First-principles data

r2SCAN meta-GGA predicts that monoclinic zirconium ditelluride in P2₁/m has a mean distance from the Te site to its first shell of neighbours of 3.001 Å.